First-principles data

Tl2MgSiSe4 (Cm); G₀W₀@r2SCAN; calculated E_g,dir − E_g (G0W0, no excitonic effects): 0.00 eV
TlI (Cmcm); G₀W₀@r2SCAN; calculated E_g,dir − E_g (G0W0, no excitonic effects): 0.00 eV